Simulation summary

At the r²SCAN level, Sr2PtZn3Ga4 (space group P-4m2, no. 115) shows a reflectance (λ = 450 nm) of 49 %, a reflectance (λ = 550 nm) of 61 %, a reflectance (λ = 633 nm) of 69 % and a reflectance (λ = 650 nm) of 69 %.

At the r²SCAN level, Co2NiCuN (space group P4/mmm, no. 123) shows a reflectance (λ = 450 nm) of 39 %, a reflectance (λ = 550 nm) of 46 %, a reflectance (λ = 633 nm) of 51 % and a reflectance (λ = 650 nm) of 52 %.

According to r²SCAN, BaAu3Si2 (space group C2/m, no. 12) has a reflectance (λ = 450 nm) of 42 %, a reflectance (λ = 550 nm) of 49 %, a reflectance (λ = 633 nm) of 54 % and a reflectance (λ = 650 nm) of 55 %.

At the r²SCAN level, MnNi4In (space group F-43m, no. 216) shows a reflectance (λ = 450 nm) of 57 %, a reflectance (λ = 550 nm) of 58 %, a reflectance (λ = 633 nm) of 61 % and a reflectance (λ = 650 nm) of 61 %.